Calculated properties

Fe5Ni6Pd (space group Cmmm); r²SCAN; unit cell volume (24 atoms): 276.2 Å³
K2MgO7V2 (space group P-421m); r²SCAN+U; unit cell volume (Z = 2): 399.4 Å³
cubic perovskite BaNbO3 (space group Pm-3m); SevenNet-l3i5 (machine-learned potential); unit cell volume: 71.70 Å³; number of formula units Z: 1; volume per atom: 14.34 Å³
CaFN (space group C2/m); r²SCAN; unit cell volume (12 atoms): 164.5 Å³
As5GaIn6Sb2 (space group R3m); r²SCAN; unit cell volume (hexagonal axes, Z = 3): 1242 Å³; volume per atom: 29.57 Å³
BaCu3NbO5 (space group P-1); r²SCAN; unit cell volume (Z = 8): 1135 Å³; volume per atom: 14.19 Å³
Au3Cd (space group Pm-3m); r²SCAN; unit cell volume (4 atoms): 72.08 Å³
F6He2MgTi (space group Fm-3m); r²SCAN+D3(BJ); unit cell volume (Z = 4): 455.5 Å³; volume per atom: 11.39 Å³
PtSnSb (space group P2/m); r²SCAN; unit cell volume: 142.3 Å³; number of formula units Z: 2; volume per atom: 23.71 Å³
ILaTe (space group P4/nmm); MS1; unit cell volume (Z = 2): 209.7 Å³; volume per atom: 34.95 Å³
O3-CrKS2; MACE-MPA-0 (machine-learned potential); unit cell volume (hexagonal axes, Z = 3): 246.3 Å³
LiMgAuSn (space group F-43m); revPBE; unit cell volume: 307.9 Å³; number of atoms in the cell: 16